First-principles data

Ga7P2As5 in R3m
functional: PET-OMAD-S (machine-learned potential)
unit cell volume (hexagonal axes, Z = 3): 921.1 Å³